With MACE-MPA-0 (machine-learned potential), we obtain for CdSnZn2O4 [P2/m, #10] a unit cell volume of 100.6 Å³, a number of formula units Z of 1 and a volume per atom of 12.58 Å³.
Calculations on CaLiP [P6_3/mmc, #194] with PBEsol yield a unit cell volume of 112.0 Å³ and a number of formula units Z of 2.
Calculations on LaCu5Zn7 [Imm2, #44] with r2SCAN yield a unit cell volume (Z = 2) of 380.6 Å³.
With r2SCAN, we obtain for TiMoCN [P-3m1, #164] a unit cell volume (8 atoms) of 81.14 Å³.
With r2SCAN, we obtain for TbPtGe [Pnma] a unit cell volume of 233.3 Å³ and a number of atoms in the cell of 12.
With PBEsol, we obtain for WNi [R-3m, #166] a unit cell volume (hexagonal axes) of 79.89 Å³ and a number of formula units Z of 3.
With WC, we obtain for 3C-SiC a unit cell volume (Z = 4) of 84.07 Å³ and a volume per atom of 10.51 Å³.
Calculations on LaInZnTe3 [P2_1/m, #11] with PET-MAD-S 1.6 (machine-learned potential) yield a unit cell volume of 431.0 Å³ and a number of atoms in the cell of 12.
Calculations on MgSnAs2 [R3m, #160] with MACE-MPA-0 (machine-learned potential) yield a unit cell volume (hexagonal axes) of 344.3 Å³ and a number of atoms in the cell of 12.
Calculations on Sc2LaSi6 [P6/mmm] with r2SCAN yield a unit cell volume (9 atoms) of 166.9 Å³.
Calculations on alpha-Rh2As with PET-OMAD-S (machine-learned potential) yield a unit cell volume of 182.6 Å³ and a number of formula units Z of 4.
With r2SCAN, we obtain for Ti2LiAl3 [Cmmm, #65] a unit cell volume of 189.9 Å³ and a number of atoms in the cell of 12.
With rVV10, we obtain for TlPbI3 [Cmcm, #63] a unit cell volume (20 atoms) of 839.4 Å³ and a volume per atom of 41.97 Å³.
Calculations on AgC2N3 [Cmcm, #63] with rVV10 yield a unit cell volume (Z = 4) of 339.4 Å³ and a volume per atom of 14.14 Å³.
Calculations on Zn3Ga3SbAs2S3 [Cm, #8] with r²SCAN+D3(BJ)-ATM yield a unit cell volume of 528.3 Å³ and a number of atoms in the cell of 24.
With r2SCAN, we obtain for Rb2KAsCl6 [Fm-3m, #225] a unit cell volume of 1269 Å³, a number of atoms in the cell of 40 and a volume per atom of 31.73 Å³.